DFT results

We ran DFT-r2SCAN on CaIrSn₃ in I4mm and found that its enthalpy of formation is -0.4 eV per atom.